Computed values

We ran DFT (r2SCAN) on Nd3Ga (space group Pm-3m) and found that its formation energy relative to the convex hull is 73 meV/atom, its electronic density of states at the Fermi level N(EF) is 1.30 per eV per atom, its γ_band is 12.24 mJ/(mol K²) and its crystal density is 7.32 g/cm^3.

We ran r²SCAN+U+rVV10 on KCdCo2Br8 (space group P1) and found that its formation energy relative to the convex hull is 107 meV/atom, its electronic density of states at the Fermi level N(EF) is 0.24 per eV per atom, its γ_band is 6.8 mJ/(mol K²) and its crystal density is 4.24 g/cm^3.

When Pt5Zn (space group C2/m) is calculated with DFT (r2SCAN), the formation energy relative to the convex hull is 20 meV/atom, the cohesive energy Ec is 5.23 eV/atom, the electronic density of states at the Fermi level N(EF) is 0.94 per eV per atom, the γ_band is 13.32 mJ/(mol K²), the crystal density is 19.24 g/cm^3 and the formation energy E_f calculated with spin–orbit coupling (SOC) is -0.233 eV/atom.

We ran DFT (r2SCAN) on Sc6IrAs2 (space group #189) and found that its formation energy relative to the convex hull is 33 meV/atom, its cohesive energy Ec is 5.13 eV/atom, its electronic density of states at the Fermi level N(EF) is 0.50 per eV per atom, its γ_band is 10.62 mJ/(mol K²), its crystal density is 5.57 g/cm^3 and its formation energy E_f calculated with spin–orbit coupling (SOC) is -1.015 eV/atom.

We ran r²SCAN, quasi-harmonic to first order, at constant pressure, with the electrons' part, if any on SmMg2Si2 (space group #123) and found that its Cp(300 K) from r2SCAN is 115.5 J/(mol K).

We ran PBEsol+DMFT on the Co2NiAl (100) surface (space group #119) (7.3 Å thin film) and found that its electronic heat capacity coefficient is 66.84 mJ/(mol K²).

When ZrVSi (space group #129) is calculated with DFT (r2SCAN), the formation energy relative to the convex hull is 0.0 meV/atom, the cohesive energy Ec is 5.82 eV/atom, the electronic density of states at the Fermi level N(EF) is 0.43 per eV per atom, the γ_band is 3.06 mJ/(mol K²) and the crystal density is 5.78 g/cm^3.

When V2AuN (space group #166) is calculated with DFT (r2SCAN), the formation energy relative to the convex hull is 72 meV/atom, the cohesive energy Ec is 5.14 eV/atom, the electronic density of states at the Fermi level N(EF) is 0.42 per eV per atom, the γ_band is 3.96 mJ/(mol K²), the crystal density is 10.52 g/cm^3 and the formation energy E_f calculated with spin–orbit coupling (SOC) is -0.762 eV/atom.

We ran PBEsol+DMFT on the FeCo2Al3 (101) surface (space group #123) (8.0 Å thin film) and found that its electronic heat capacity coefficient is 45.498 mJ/(mol K²).

We ran PBEsol, harmonic, at constant volume on Sc8Te (space group #139) and found that its isochoric heat capacity at T = 298 K from harmonic lattice dynamics (DFT-PBEsol) is 214.2 J/(mol K).

When TiNbCo2Pt2Al2 (space group #21) is calculated with PBEsol+DMFT, the electronic heat capacity coefficient is 33.184 mJ/(mol K²).

When MgPt5Ga (space group #123) is calculated with DFT (r2SCAN), the formation energy relative to the convex hull is 82 meV/atom, the cohesive energy Ec is 5.24 eV/atom, the electronic density of states at the Fermi level N(EF) is 0.81 per eV per atom, the γ_band is 13.30 mJ/(mol K²), the crystal density is 15.96 g/cm^3 and the formation energy E_f calculated with spin–orbit coupling (SOC) is -0.497 eV/atom.